First-principles data

With PW91, we obtain for Ir3Pd (space group Pm-3m) (remark: doubtful: it includes the strain energy of another functional's geometry) an enthalpy of mixing ΔH_mix with respect to pure Fm-3m palladium and Fm-3m iridium of 176.6 meV atom⁻¹.